Simulation summary

- Au2AgZn in #166: DFT-r2SCAN unit-cell volume (hexagonal axes) 200.5 Å³, number of formula units Z 3
- Co2FeSi in #123: SevenNet-l3i5 (machine-learned potential) unit-cell volume (4 atoms) 44.34 Å³
- KAuCdS2 in #13: DFT-r2SCAN unit-cell volume (10 atoms) 262.0 Å³
- cubic potassium hexachlorostannate: PET-MAD-S 1.6 (machine-learned potential) unit-cell volume 1001 Å³, number of formula units Z 4
- TaNb2N5 in #36: DFT-HSE06 unit-cell volume 405.5 Å³, number of formula units Z 4
- HfZr4C4 in #87: DFT-r2SCAN unit-cell volume (18 atoms) 260.4 Å³
- LaFeMnSi2 in #22: DFT-r2SCAN (remark: doubtful) unit-cell volume 350.3 Å³, number of atoms in the cell 20
- La2Ni3 in #164: DFT-r2SCAN unit-cell volume (Z = 1) 114.7 Å³, volume per atom 22.93 Å³
- Rh5Si3 in Pbam: DFT-HSE06 unit-cell volume (16 atoms) 208.3 Å³
- indium antimonide (InSb): PET-OMAD-S+D3(BJ) (machine-learned potential) unit-cell volume 266.7 Å³, number of formula units Z 4, volume per atom 33.34 Å³
- CsRbNa2Ti2O6 in Amm2: r²SCAN+D3(BJ) unit-cell volume (24 atoms) 361.5 Å³, volume per atom 15.06 Å³
- Sr3BN3 in #123: DFT-r2SCAN unit-cell volume (7 atoms) 122.8 Å³
- PbBi2MgTi2O9 in P3c1: DFT-HSE06 unit-cell volume 380.7 Å³, number of formula units Z 2, volume per atom 12.69 Å³
- Sc2PdAu in #225: WC unit-cell volume 292.4 Å³, number of formula units Z 4
- Ti8CN7 in Fm-3m: DFT-r2SCAN unit-cell volume 611.2 Å³, number of atoms in the cell 64
- Al4NPAs2 in I-42m: mBEEF unit-cell volume 292.0 Å³, number of atoms in the cell 16
- TiSn3S4TeSe3 in #160: DFT (LDA) unit-cell volume (hexagonal axes, 36 atoms) 862.3 Å³
- Ni6CdHg2Pb3 in #187: PET-OMat-S (machine-learned potential) unit-cell volume 219.2 Å³, number of atoms in the cell 12
- Hg6ZnS2Se5 in R3m: DFT-HSE06 unit-cell volume (hexagonal axes) 1155 Å³, number of atoms in the cell 42
- CrMnSb2O6 in #146: PBE+U unit-cell volume (hexagonal axes, 30 atoms) 396.6 Å³, volume per atom 13.22 Å³
- NbRe4 in #139: r²SCAN+SOC unit-cell volume (10 atoms) 153.8 Å³, volume per atom 15.38 Å³
- tin diselenide (SnSe2) in #15: DFT-PBEsol unit-cell volume (Z = 16) 1506 Å³
- copper germanium telluride (Cu2GeTe3) in #44: DFT-PBEsol unit-cell volume 314.8 Å³, number of atoms in the cell 12
- Mg6Ag5Ga in #65: DFT-r2SCAN unit-cell volume 434.2 Å³, number of atoms in the cell 24
- CsSm2CuS4 in Cmcm: r²SCAN+rVV10 unit-cell volume (32 atoms) 798.4 Å³
- Ba2CdTeO6 in Fm-3m: DFT-HSE06 unit-cell volume (40 atoms) 584.4 Å³
- TiWRuCu in #99: DFT-PBEsol unit-cell volume (4 atoms) 55.88 Å³
- KRbNa2S2 in #99: DFT-r2SCAN unit-cell volume (6 atoms) 161.0 Å³
- BaLaBS4 in #12: PET-MAD-S 1.6+D3(BJ) (machine-learned potential) unit-cell volume (Z = 4) 675.4 Å³
- ω-iron: MACE-MPA-0 (machine-learned potential) unit-cell volume 35.26 Å³, number of atoms in the cell 3
- BeZn4Se5 in #119: DFT-PBE unit-cell volume (20 atoms) 445.6 Å³
- Na4BaBi2 in #166: r²SCAN+rVV10 unit-cell volume (hexagonal axes, 21 atoms) 684.0 Å³